Calculations on CCoSiU [#129] with DFT-r2SCAN yield an E_hull of 24 meV atom⁻¹, a cohesive energy of the solid of 6.08 eV/atom, an electronic DOS g(EF) of 0.12 per eV per atom, a Sommerfeld parameter γ from the bare DOS at EF of 1.08 mJ/(mol K²), a D_calc of 10.17 g/cm³ and a SOC-corrected formation energy of -0.493 eV/atom.

Calculations on As₄Rh₇Sc₃ [#12] with DFT-r2SCAN yield an E_hull of 1 meV atom⁻¹, a cohesive energy of the solid of 5.33 eV/atom, an electronic DOS g(EF) of 0.57 per eV per atom, a Sommerfeld parameter γ from the bare DOS at EF of 18.8 mJ/(mol K²) and a D_calc of 8.68 g/cm³.

Calculations on Ni₂Ti₃Zn [#123] with DFT-r2SCAN yield an E_hull of 53 meV atom⁻¹, a cohesive energy of the solid of 4.44 eV/atom, an electronic DOS g(EF) of 0.61 per eV per atom, a Sommerfeld parameter γ from the bare DOS at EF of 8.64 mJ/(mol K²) and a D_calc of 6.39 g/cm³.

Calculations on AlCGd₃ [#221] with DFT-r2SCAN yield an E_hull of 0.0 meV atom⁻¹, a cohesive energy of the solid of 5.05 eV/atom, an electronic DOS g(EF) of 0.08 per eV per atom, a Sommerfeld parameter γ from the bare DOS at EF of 0.95 mJ/(mol K²) and a D_calc of 7.02 g/cm³.

With DFT-r2SCAN, we obtain for Sc3TiPd4 [I4/mmm] an E_hull of 47 meV atom⁻¹, a cohesive energy of the solid of 4.93 eV/atom, an electronic DOS g(EF) of 0.80 per eV per atom, a Sommerfeld parameter γ from the bare DOS at EF of 15.12 mJ/(mol K²) and a D_calc of 7.28 g/cm³.

Calculations on Al₄Ca₂Cu₃Zn [#115] with DFT-r2SCAN yield an E_hull of 67 meV atom⁻¹, a cohesive energy of the solid of 3.45 eV/atom, an electronic DOS g(EF) of 0.41 per eV per atom, a Sommerfeld parameter γ from the bare DOS at EF of 9.7 mJ/(mol K²) and a D_calc of 4.08 g/cm³.

With DFT-r2SCAN, we obtain for CsCm₂F₈ [#12] an E_hull of 0.0 meV atom⁻¹, a cohesive energy of the solid of 5.13 eV/atom, an electronic DOS g(EF) of 0.61 per eV per atom, a Sommerfeld parameter γ from the bare DOS at EF of 1.73 ×10⁻⁴ k_B/K per atom, a D_calc of 7.29 g/cm³ and a total moment μ_tot of 13 μB per formula unit.

With r2SCAN+rVV10, we obtain for Bi₃Ca₂In₄ [#12] an E_hull of 100 meV atom⁻¹, a cohesive energy of the solid of 2.87 eV/atom, an electronic DOS g(EF) of 0.49 per eV per atom, a Sommerfeld parameter γ from the bare DOS at EF of 10.35 mJ/(mol K²), a D_calc of 7.60 g/cm³ and a SOC-corrected formation energy of -0.361 eV/atom.

Calculations on Ca₂Ge₂Mg [#127] with DFT-r2SCAN yield an E_hull of 88 meV atom⁻¹, a cohesive energy of the solid of 3.34 eV/atom, an electronic DOS g(EF) of 0.40 per eV per atom, a Sommerfeld parameter γ from the bare DOS at EF of 4.70 mJ/(mol K²) and a D_calc of 3.45 g/cm³.

Calculations on AlY₂Zn₃ [#44] with DFT-r2SCAN yield an E_hull of 77 meV atom⁻¹, a cohesive energy of the solid of 3.12 eV/atom, an electronic DOS g(EF) of 0.71 per eV per atom, a Sommerfeld parameter γ from the bare DOS at EF of 10.08 mJ/(mol K²) and a D_calc of 5.29 g/cm³.

With DFT-r2SCAN, we obtain for MnCu3Au12 [P4/mmm] an E_hull of 24 meV atom⁻¹, a cohesive energy of the solid of 3.56 eV/atom, an electronic DOS g(EF) of 0.30 per eV per atom, a Sommerfeld parameter γ from the bare DOS at EF of 11.4 mJ/(mol K²), a D_calc of 16.56 g/cm³ and a SOC-corrected formation energy of -0.077 eV/atom.

With DFT-r2SCAN, we obtain for Co₂CrIr [#38] an E_hull of 100 meV atom⁻¹, a cohesive energy of the solid of 5.04 eV/atom, an electronic DOS g(EF) of 0.63 per eV per atom, a Sommerfeld parameter γ from the bare DOS at EF of 5.92 mJ/(mol K²), a D_calc of 12.22 g/cm³ and a SOC-corrected formation energy of -0.027 eV/atom.

Calculations on Ni₁₇Sr₂ [#166] with DFT-r2SCAN yield an E_hull of 42 meV atom⁻¹, a cohesive energy of the solid of 4.32 eV/atom, an electronic DOS g(EF) of 0.96 per eV per atom, a Sommerfeld parameter γ from the bare DOS at EF of 42.8 mJ/(mol K²) and a D_calc of 7.98 g/cm³.

Calculations on Rh2IrInB [P4/mmm] with DFT-r2SCAN yield an E_hull of 31 meV atom⁻¹, a cohesive energy of the solid of 5.67 eV/atom, an electronic DOS g(EF) of 0.60 per eV per atom, a Sommerfeld parameter γ from the bare DOS at EF of 7.10 mJ/(mol K²), a D_calc of 12.45 g/cm³ and a SOC-corrected formation energy of -0.341 eV/atom.

With DFT-r2SCAN, we obtain for TaCoRuZn [F-43m] an E_hull of 25 meV atom⁻¹, a cohesive energy of the solid of 5.40 eV/atom, an electronic DOS g(EF) of 0.13 per eV per atom, a Sommerfeld parameter γ from the bare DOS at EF of 1.20 mJ/(mol K²), a D_calc of 12.43 g/cm³ and a SOC-corrected formation energy of -0.295 eV/atom.

Calculations on Ga₄Ti₁₁Zn₉ [#65] with DFT-r2SCAN yield an E_hull of 64 meV atom⁻¹, a cohesive energy of the solid of 3.49 eV/atom, an electronic DOS g(EF) of 0.42 per eV per atom, a Sommerfeld parameter γ from the bare DOS at EF of 24.0 mJ/(mol K²) and a D_calc of 6.24 g/cm³.

Calculations on As₁₀Te₃ [#166] with r2SCAN+rVV10 yield an E_hull of 42 meV atom⁻¹, a cohesive energy of the solid of 2.89 eV/atom, an electronic DOS g(EF) of 0.09 per eV per atom, a Sommerfeld parameter γ from the bare DOS at EF of 2.7 mJ/(mol K²), a D_calc of 6.00 g/cm³ and a SOC-corrected formation energy of 0.040 eV/atom.

With DFT-r2SCAN, we obtain for CoGa₁₂U₄ [#229] an E_hull of 0.0 meV atom⁻¹, a cohesive energy of the solid of 3.98 eV/atom, an electronic DOS g(EF) of 0.27 per eV per atom, a Sommerfeld parameter γ from the bare DOS at EF of 10.7 mJ/(mol K²), a D_calc of 9.81 g/cm³ and a SOC-corrected formation energy of -0.407 eV/atom.

Calculations on B₂CrMn₅Ti₂ [#127] with DFT-r2SCAN yield an E_hull of 72 meV atom⁻¹, a cohesive energy of the solid of 4.44 eV/atom, an electronic DOS g(EF) of 0.50 per eV per atom, a Sommerfeld parameter γ from the bare DOS at EF of 11.8 mJ/(mol K²) and a D_calc of 6.51 g/cm³.

Calculations on La2RuZn6 [C2/m] with DFT-r2SCAN yield an E_hull of 84 meV atom⁻¹, a cohesive energy of the solid of 2.84 eV/atom, an electronic DOS g(EF) of 0.37 per eV per atom, a Sommerfeld parameter γ from the bare DOS at EF of 7.74 mJ/(mol K²) and a D_calc of 7.34 g/cm³.

Calculations on B₂Ni₅Zn [#71] with DFT-r2SCAN yield an E_hull of 52 meV atom⁻¹, a cohesive energy of the solid of 4.87 eV/atom, an electronic DOS g(EF) of 0.35 per eV per atom, a Sommerfeld parameter γ from the bare DOS at EF of 6.48 mJ/(mol K²) and a D_calc of 7.94 g/cm³.

With DFT-r2SCAN, we obtain for AuGaSb [P-1] an E_hull of 121 meV atom⁻¹, a cohesive energy of the solid of 2.99 eV/atom, an electronic DOS g(EF) of 0.30 per eV per atom, a Sommerfeld parameter γ from the bare DOS at EF of 2.16 mJ/(mol K²), a D_calc of 9.48 g/cm³ and a SOC-corrected formation energy of -0.063 eV/atom.

Calculations on As₂BiPZr₄ [#187] with DFT-r2SCAN yield an E_hull of 73 meV atom⁻¹, a cohesive energy of the solid of 5.43 eV/atom, an electronic DOS g(EF) of 0.26 per eV per atom, a Sommerfeld parameter γ from the bare DOS at EF of 4.96 mJ/(mol K²), a D_calc of 7.33 g/cm³ and a SOC-corrected formation energy of -1.155 eV/atom.

With DFT-r2SCAN, we obtain for AsPd₄Sn₃Sr₂ [#115] an E_hull of 61 meV atom⁻¹, a cohesive energy of the solid of 4.00 eV/atom, an electronic DOS g(EF) of 0.44 per eV per atom, a Sommerfeld parameter γ from the bare DOS at EF of 10.3 mJ/(mol K²), a D_calc of 7.56 g/cm³ and a SOC-corrected formation energy of -0.734 eV/atom.